Computed values

Task: estimate the DFT (r2SCAN) result for KHf2PbO6 (space group C2/c, monoclinic).
Answer: unit-cell volume (40 atoms) 696.6 Å³ and volume per atom 17.41 Å³

Q: What does r2SCAN+D3(BJ) give for WMo3Se8 (space group P-6m2, hexagonal)?
A: The volume of the unit cell is 245.8 Å³ and the number of formula units Z is 1.

Q: What does DFT (PBEsol) give for GaB2Al3N6 (space group P31m, trigonal)?
A: The unit cell volume is 107.1 Å³ and the number of formula units Z is 1.

Q: What does DFT (PBE) give for Ge2SnTiO6 (space group P4/mmm, tetragonal)?
A: The volume of the unit cell is 126.6 Å³ and the number of atoms in the cell is 10.

Task: estimate the DFT (r2SCAN) result for Ga4Sb2AsP (space group P-42m, tetragonal).
Answer: unit-cell volume 200.0 Å³ and number of atoms in the cell 8

Task: estimate the hybrid DFT (HSE06) result for MoNi3 (space group P63/mmc, hexagonal).
Answer: conventional cell volume 91.79 Å³, number of formula units Z 2 and volume per atom 11.47 Å³

Q: What does revPBE give for Ca3MgF8 (space group Pm-3m)?
A: The volume of the conventional unit cell (Z = 1) is 163.7 Å³.

Task: estimate the SevenNet-0 (machine-learned potential) result for CeAg3Sb2 (space group P-3m1).
Answer: conventional cell volume (6 atoms) 140.5 Å³

Q: What does DFT (PBEsol) give for cubic BaFeO3 (space group Pm-3m)?
A: The volume of the unit cell (Z = 1) is 58.68 Å³.

Q: What does r2SCANh give for HfCu6Si2 (space group P4/mmm, tetragonal)?
A: The unit cell volume (9 atoms) is 116.4 Å³.

Task: estimate the DFT (r2SCAN) result for CeMgCu2 (space group P63/mmc, hexagonal).
Answer: unit cell volume (8 atoms) 157.8 Å³ and volume per atom 19.73 Å³

Q: What does DFT (r2SCAN) give for Sr4FeO6 (space group R-3c, rhombohedral)?
A: The volume of the unit cell (hexagonal axes, 66 atoms) is 959.0 Å³.

Task: estimate the PET-OMat-S (machine-learned potential) result for FeSbTe (space group Pnma) (remark: not the ground state).
Answer: conventional cell volume 351.3 Å³ and number of formula units Z 4

Q: What does DFT-LDA give for C14 YOs2?
A: The unit cell volume is 207.8 Å³, the number of formula units Z is 4 and the volume per atom is 17.32 Å³.

Q: What does revTPSS give for W2IrRh (space group P4/mmm, tetragonal)?
A: The cell volume is 57.98 Å³ and the number of formula units Z is 1.

Q: What does DFT (PBEsol) give for FeCo2Ni3 (space group P4mm, tetragonal)?
A: The unit cell volume is 63.12 Å³ and the number of atoms in the cell is 6.